First-principles data

C16H12N2O8Zn [Fdd2] by r2SCAN+rVV10 -> conventional cell volume 3026 Å³, number of formula units Z 8, volume per atom 9.700 Å³
Zr₂PdSi₂ [Immm] by PBEsol -> conventional cell volume 166.4 Å³, number of formula units Z 2, volume per atom 16.64 Å³